Calculated properties

MnTeS2 [#166] / GGA-PBEsol (remark: doubtful) / magnetocrystalline anisotropy per atom (positive favours an easy axis over an easy plane): -0.135 meV/atom